First-principles data

When FeIrRh6 [P4/mmm] is calculated with r²SCAN, the energy above hull is 23 meV/atom, the cohesive energy is 5.61 eV/atom, the states at Fermi level is 0.82 per eV per atom, the unenhanced Sommerfeld coefficient is 15.44 mJ/(mol K²), the density is 13.16 g/cm³ and the formation energy with spin-orbit coupling is -0.064 eV/atom.
When InMg2Ni2 [C2/c] is calculated with r²SCAN, the energy above hull is 53 meV/atom, the cohesive energy is 3.16 eV/atom, the states at Fermi level is 0.34 per eV per atom, the unenhanced Sommerfeld coefficient is 4.00 mJ/(mol K²) and the density is 5.65 g/cm³.
We ran r²SCAN on Ba5Ge2In [I4/mcm] and found that its energy above hull is 32 meV/atom, its cohesive energy is 3.14 eV/atom, its states at Fermi level is 0.42 per eV per atom, its unenhanced Sommerfeld coefficient is 7.92 mJ/(mol K²) and its density is 4.76 g/cm³.
We ran r2SCAN+rVV10 on Cu3Te8 [R-3] and found that its energy above hull is 64 meV/atom, its cohesive energy is 2.92 eV/atom, its states at Fermi level is 0.67 per eV per atom, its unenhanced Sommerfeld coefficient is 17.5 mJ/(mol K²), its density is 7.32 g/cm³ and its formation energy with spin-orbit coupling is 0.024 eV/atom.